Computed values

Formula & Symmetry & Case & Method & Remark & Result \\
\hline
Li$_4$SeO$_5$ & No. 15 & Cu at an interstitial site ($\mathrm{Cu_{i}}$), growth conditions most conducive to defect formation & r2SCAN with HSE06 band edges & further charges may be stable & formation energy in the 0 charge state with the Fermi level at the valence band maximum 4.20 eV; formation energy in the -1 charge state with the Fermi level at the valence band maximum 7.66 eV \\
C$_{16}$H$_6$O$_8$Pb$_2$ & No. 12 & S on the O site ($\mathrm{S_{O}}$), Wyckoff 8j, x = 0.2, y = 0.19, z = 0.79, at equilibrium with the decomposition phases & r2SCAN+rVV10 with HSE06 band edges & - & formation energy in the -1 charge state with the Fermi level at the valence band maximum 4.19 eV; formation energy in the -2 charge state with the Fermi level at the valence band maximum 8.39 eV \\
Ba2InO3F & P4/nmm & Sn on In's site, in the growth that favours it most & r2SCAN with HSE06 band edges & - & formation energy in the +1 charge state with the Fermi level at the valence band maximum -1.83 eV; formation energy in the -1 charge state with the Fermi level at the valence band maximum 4.50 eV \\
anti-Ruddlesden-Popper Ca4Sb2O & I4/mmm & N on O's site, in the growth that favours it most & r2SCAN+rVV10 with HSE06 band edges & - & formation energy in the 0 charge state with the Fermi level at the valence band maximum 0.51 eV; formation energy in the -1 charge state with the Fermi level at the valence band maximum 0.53 eV \\
Cu2HgGeTe2Se2 & C2 & Te vacancy, in the growth that favours it most & r2SCAN+rVV10 with HSE06 band edges & - & formation energy in the 0 charge state with the Fermi level at the valence band maximum 1.55 eV \\
ScY$_3$O$_6$ & No. 36 & Ni on the Sc site ($\mathrm{Ni_{Sc}}$), growth conditions most conducive to defect formation & r2SCAN with HSE06 band edges & - & formation energy in the 0 charge state with the Fermi level at the valence band maximum 0.63 eV; formation energy in the -1 charge state with the Fermi level at the valence band maximum 2.74 eV; formation energy in the -2 charge state with the Fermi level at the valence band maximum 6.09 eV \\
roterbärite (PdCuBiSe$_3$) & - & Pb on the Bi site ($\mathrm{Pb_{Bi}}$), growth conditions most conducive to defect formation & r2SCAN with HSE06 band edges & - & formation energy in the 0 charge state with the Fermi level at the valence band maximum 0.70 eV; formation energy in the -1 charge state with the Fermi level at the valence band maximum 0.76 eV \\
rutile MgF$_2$ & No. 136 & Cl on the F site ($\mathrm{Cl_{F}}$), growth conditions most conducive to defect formation & r2SCAN with HSE06 band edges & - & formation energy in the +3 charge state with the Fermi level at the valence band maximum -1.51 eV; formation energy in the +2 charge state with the Fermi level at the valence band maximum -1.42 eV; formation energy in the +1 charge state with the Fermi level at the valence band maximum -0.32 eV; formation energy in the 0 charge state with the Fermi level at the valence band maximum 1.31 eV \\
fergusonite LuNbO4 & C2/c & Lu vacancy, in the growth that favours it most & r2SCAN with HSE06 band edges & further charges may be stable & formation energy in the +2 charge state with the Fermi level at the valence band maximum 3.77 eV; formation energy in the +1 charge state with the Fermi level at the valence band maximum 4.89 eV; formation energy in the 0 charge state with the Fermi level at the valence band maximum 6.09 eV; formation energy in the -1 charge state with the Fermi level at the valence band maximum 7.39 eV; formation energy in the -3 charge state with the Fermi level at the valence band maximum 10.05 eV \\
GeAsSe & No. 52 & N on the Se site ($\mathrm{N_{Se}}$), growth conditions most conducive to defect formation & r2SCAN+rVV10 with HSE06 band edges & - & formation energy in the +1 charge state with the Fermi level at the valence band maximum 2.56 eV; formation energy in the 0 charge state with the Fermi level at the valence band maximum 2.93 eV; formation energy in the -1 charge state with the Fermi level at the valence band maximum 3.70 eV \\
SnZnAsP & No. 24 & Al on the Sn site ($\mathrm{Al_{Sn}}$), growth conditions most conducive to defect formation & r2SCAN with HSE06 band edges & - & formation energy in the 0 charge state with the Fermi level at the valence band maximum 0.72 eV; formation energy in the -1 charge state with the Fermi level at the valence band maximum 0.74 eV \\
ordered InAs$_{0.5}$P$_{0.5}$ & No. 122 & Mg on the In site ($\mathrm{Mg_{In}}$), growth conditions most conducive to defect formation & r2SCAN+rVV10 with HSE06 band edges & - & formation energy in the 0 charge state with the Fermi level at the valence band maximum 1.02 eV; formation energy in the -1 charge state with the Fermi level at the valence band maximum 1.05 eV \\
AlCd$_2$AgS$_4$ & No. 121 & missing S atom ($\mathrm{v_{S}}$), growth conditions most conducive to defect formation & r2SCAN with HSE06 band edges & - & formation energy in the +2 charge state with the Fermi level at the valence band maximum 0.09 eV; formation energy in the 0 charge state with the Fermi level at the valence band maximum 2.17 eV; formation energy in the -1 charge state with the Fermi level at the valence band maximum 4.70 eV; formation energy in the -2 charge state with the Fermi level at the valence band maximum 7.72 eV \\
MoMg$_3$N$_4$ & No. 31 & Mo-on-Mg antisite defect ($\mathrm{Mo_{Mg}}$), 4b site (0.25, 0.33, 0.5), in equilibrium with the compound's decomposition products & r2SCAN with HSE06 band edges & - & formation energy in the +4 charge state with the Fermi level at the valence band maximum -3.23 eV; formation energy in the +3 charge state with the Fermi level at the valence band maximum -2.42 eV; formation energy in the +2 charge state with the Fermi level at the valence band maximum -0.96 eV; formation energy in the +1 charge state with the Fermi level at the valence band maximum 1.20 eV; formation energy in the 0 charge state with the Fermi level at the valence band maximum 4.19 eV; formation energy in the -1 charge state with the Fermi level at the valence band maximum 8.00 eV \\
CaAl2Si2-type BaMg2As2 & P-3m1 & K on Ba's site, in the growth that favours it most & r2SCAN+rVV10 with HSE06 band edges & - & formation energy in the 0 charge state with the Fermi level at the valence band maximum 0.65 eV; formation energy in the -1 charge state with the Fermi level at the valence band maximum 0.69 eV \\
In$_2$Se$_3$ & No. 9 & As on the Se site ($\mathrm{As_{Se}}$), lattice site 4a (0.18 0.08 0.39), growth environment most favourable for its incorporation & r2SCAN+rVV10 with HSE06 band edges & - & formation energy in the 0 charge state with the Fermi level at the valence band maximum 1.14 eV; formation energy in the -1 charge state with the Fermi level at the valence band maximum 1.50 eV \\
GaBiTe & No. 8 & Sb on the Te site ($\mathrm{Sb_{Te}}$), lattice site 2a (0.25 0 0.68), growth environment most favourable for its incorporation & r2SCAN+rVV10 with HSE06 band edges & - & formation energy in the 0 charge state with the Fermi level at the valence band maximum 0.97 eV; formation energy in the -1 charge state with the Fermi level at the valence band maximum 1.16 eV \\
ordered Mg$_{0.75}$Cd$_{0.25}$Te & No. 115 & In on the Cd site ($\mathrm{In_{Cd}}$), growth conditions most conducive to defect formation & r2SCAN+rVV10 with HSE06 band edges & - & formation energy in the +1 charge state with the Fermi level at the valence band maximum -1.16 eV; formation energy in the -1 charge state with the Fermi level at the valence band maximum 3.16 eV \\
Ga$_2$Mg$_2$SeS$_4$ & No. 164 & H at an interstitial site ($\mathrm{H_{i}}$), growth conditions most conducive to defect formation & r2SCAN+rVV10 with HSE06 band edges & - & formation energy in the +1 charge state with the Fermi level at the valence band maximum 0.77 eV; formation energy in the -1 charge state with the Fermi level at the valence band maximum 2.60 eV \\
AgBi4F13 & I-4 & interstitial H, in the growth that favours it most & r2SCAN with HSE06 band edges & - & formation energy in the +1 charge state with the Fermi level at the valence band maximum -1.54 eV; formation energy in the 0 charge state with the Fermi level at the valence band maximum 2.83 eV; formation energy in the -1 charge state with the Fermi level at the valence band maximum 5.43 eV \\
Bi3Al5O12 & Ia-3d & interstitial Bi, in the growth that favours it most & r2SCAN with HSE06 band edges & - & formation energy in the +3 charge state with the Fermi level at the valence band maximum 0.34 eV; formation energy in the +2 charge state with the Fermi level at the valence band maximum 3.62 eV; formation energy in the +1 charge state with the Fermi level at the valence band maximum 6.05 eV; formation energy in the 0 charge state with the Fermi level at the valence band maximum 9.15 eV; formation energy in the -1 charge state with the Fermi level at the valence band maximum 11.85 eV \\
ZnP$_2$S$_6$ & No. 15 & missing S atom ($\mathrm{v_{S}}$), 8f (0.13, 0.29, 0.1), growth conditions giving the lowest defect formation energy & r2SCAN with HSE06 band edges & further charges may be stable & formation energy in the +2 charge state with the Fermi level at the valence band maximum -0.46 eV; formation energy in the +1 charge state with the Fermi level at the valence band maximum 0.81 eV; formation energy in the 0 charge state with the Fermi level at the valence band maximum 1.27 eV \\
Y3BiO3 & C2/m & Zr on Y's site, site 4i at 0.13 0 0.9, in the growth that favours it most & r2SCAN with HSE06 band edges & further charges may be stable & formation energy in the +1 charge state with the Fermi level at the valence band maximum 0.77 eV; formation energy in the 0 charge state with the Fermi level at the valence band maximum 0.90 eV; formation energy in the -1 charge state with the Fermi level at the valence band maximum 1.09 eV; formation energy in the -2 charge state with the Fermi level at the valence band maximum 1.46 eV; formation energy in the -3 charge state with the Fermi level at the valence band maximum 1.81 eV \\
BaAs2 & Pc & S on As's site, site 2a at 0.72 0.15 0.25, in the growth that favours it most & r2SCAN+rVV10 with HSE06 band edges & further charges may be stable & formation energy in the +1 charge state with the Fermi level at the valence band maximum 1.47 eV; formation energy in the 0 charge state with the Fermi level at the valence band maximum 2.02 eV; formation energy in the -1 charge state with the Fermi level at the valence band maximum 2.58 eV \\
alpha-Bi2O2(SeO3) & Aem2 & interstitial H, in the growth that favours it most & r2SCAN+rVV10 with HSE06 band edges & - & formation energy in the +1 charge state with the Fermi level at the valence band maximum -1.32 eV; formation energy in the -1 charge state with the Fermi level at the valence band maximum 4.45 eV \\
Cd$_2$HgS$_3$ & No. 9 & H at an interstitial site ($\mathrm{H_{i}}$), growth conditions most conducive to defect formation & r2SCAN+rVV10 with HSE06 band edges & - & formation energy in the +1 charge state with the Fermi level at the valence band maximum 0.30 eV; formation energy in the 0 charge state with the Fermi level at the valence band maximum 1.81 eV; formation energy in the -1 charge state with the Fermi level at the valence band maximum 3.86 eV \\
CuAuSe4 & P21/m & S on Se's site, site 2e at 0.65 0.25 0.07, in the growth that favours it most & r2SCAN with HSE06 band edges & - & formation energy in the 0 charge state with the Fermi level at the valence band maximum 0.19 eV \\
β-PbO & Pbcm & La on Pb's site, in the growth that favours it most & r2SCAN+rVV10 with HSE06 band edges & - & formation energy in the +1 charge state with the Fermi level at the valence band maximum -0.79 eV; formation energy in the 0 charge state with the Fermi level at the valence band maximum 2.16 eV; formation energy in the -1 charge state with the Fermi level at the valence band maximum 5.41 eV \\
rock-salt PbTe & Fm-3m & N on Te's site, in the growth that favours it most & r2SCAN+rVV10 with HSE06 band edges & - & formation energy in the +1 charge state with the Fermi level at the valence band maximum 4.20 eV; formation energy in the 0 charge state with the Fermi level at the valence band maximum 3.87 eV; formation energy in the -1 charge state with the Fermi level at the valence band maximum 3.87 eV \\
ordered Mg$_{0.5}$Hg$_{0.5}$O & No. 166 & O self-interstitial ($\mathrm{O_{i}}$), reservoirs: phases into which the host would decompose & r2SCAN with HSE06 band edges & - & formation energy in the +1 charge state with the Fermi level at the valence band maximum 1.97 eV; formation energy in the 0 charge state with the Fermi level at the valence band maximum 2.75 eV; formation energy in the -1 charge state with the Fermi level at the valence band maximum 5.52 eV; formation energy in the -2 charge state with the Fermi level at the valence band maximum 8.05 eV \\
AlZnAsSe & No. 160 & Se-on-As antisite defect ($\mathrm{Se_{As}}$), growth conditions most conducive to defect formation & r2SCAN with HSE06 band edges & - & formation energy in the +1 charge state with the Fermi level at the valence band maximum -1.01 eV; formation energy in the 0 charge state with the Fermi level at the valence band maximum 1.39 eV; formation energy in the -1 charge state with the Fermi level at the valence band maximum 3.92 eV \\
Ag2GaAlS4 & I-4 & Ag on Ga's site, in the growth that favours it most & r2SCAN with HSE06 band edges & - & formation energy in the -2 charge state with the Fermi level at the valence band maximum 3.91 eV \\